tetragonal Na3AuO2 (P42/mnm), valence-band holes by HSE06 + SOC (remark: The holes are so heavy that they may hop rather than move in bands, which the calculation assumes) → thermoelectric power (TEP) at 600 K with doping of 1e+18 per cubic centimetre 766 μV K⁻¹, thermoelectric power (TEP) at 600 K with doping of 1e+19 per cubic centimetre 567 μV K⁻¹, thermoelectric power (TEP) at 600 K with doping of 1e+20 per cubic centimetre 369 μV K⁻¹, thermoelectric power (TEP) at 600 K with doping of 1e+21 per cubic centimetre 175 μV K⁻¹
orthorhombic InI (Cmcm) by PET-OMATPES (a learned potential that was trained on r2SCAN), at its own relaxed structure and not DFT's → E_form -0.55 eV per atom [expt.: formation enthalpy = -116.3 kJ/mol (298 K)]
orthorhombic ScPTe (Pnma) by r²SCAN → electronic density of states at the Fermi level N(EF) 0.052 per eV per atom
triclinic C44H26 (P-1) by r2SCAN+rVV10 → compression modulus 14 GPa
monoclinic CSb3 (C2/m) by r2SCAN+rVV10 → magnetization M 0.00 μB/atom
orthorhombic LaPd2Al4 (Pnma) by r²SCAN → intraband plasma frequency 3.66 eV, root-mean-square Fermi velocity 5.04 ×10⁵ m/s, ρ·λ 19.7 ×10⁻¹⁶ Ω m², min. plasma freq. 2.56 eV, maximum Drude plasma frequency 5.10 eV, electrical resistivity times electron mean free path (ρ·λ) for transport along the best axis 11.0 ×10⁻¹⁶ Ω m²
hexagonal KPbSb (P63mc) by r2SCAN+rVV10 shifted to the HSE06 gap → computed onset–gap separation (E_onset − E_gap) 0.18 eV, direct absorption edge (α = 10 μm⁻¹) 1.53 eV, absorption coefficient at 589 nm from direct transitions 36 per μm, η_max of an ideal 0.5 μm thick solar cell (direct transitions only) 17.9 %
orthorhombic V12RhGa3 (Pmmm) by r²SCAN → mean net atomic charge of V from Bader analysis 0.46 e, mean net atomic charge of Rh from Bader analysis -2.00 e, mean net atomic charge of Ga from Bader analysis -1.16 e
monoclinic ZrSe3(001) covered by orthorhombic AlInN2(100) [wurtzite (11-20)] by r2SCAN+rVV10 → work of separation W_sep 0.46 J/m2, d_min (film–substrate) 2.94 Å, interfacial dipole 0.29 eV
trigonal Cs2Sn(NH2)6 (P-3), Cs monovacancy (V(Cs)) by r2SCAN+rVV10 with HSE06 band edges (remark: further charges may be stable) → unpaired electron count at charge 0 1, unpaired electron count at charge -1 0.00
trigonal HfVBr6 (P-31m) by r2SCAN+U+rVV10 → magnitude of ms(V) with SOC 2.49 μB
ZrTi6Sn6 (P6/mmm) by r²SCAN → bulk modulus of elasticity 98.5 GPa
tetragonal Ba2Ti3Nb5O12 (P4mm) by r²SCAN → computed band gap 0.00 eV
tetragonal Ba3Sc2O6 (I4/mmm) by r²SCAN → mh (∥ ab) 1.1 m_0
tetragonal SrAuIn2Ge (I4mm) by r²SCAN (remark: metallic, and in good metals electrons carry most of the heat) → electronic heat conductivity λe at 300 K by the Wiedemann–Franz–Lorenz law 41 W/(m K), bulk-to-shear modulus ratio 2.41, longitudinal wave speed cL 3.44 km s⁻¹, transverse sound velocity 1.78 km s⁻¹, mean acoustic wave velocity 1.99 km s⁻¹, Debye temperature TD 204 K, κ_min 0.46 W/(m K)
trigonal Mg3As2 by HSE06 → magnetization M 0.00 μB/atom